Ti2Se9 (P-1); r2SCAN and r2SCAN+rVV10; high-frequency relative permittivity 8.82; vibrational part of the static dielectric constant 7.00; refractive index (RI) 2.97; birefringence magnitude 0.849; reflectance in the transparent region below the gap 0.246; clamped-ion polarisability 48.7 Å³ per formula unit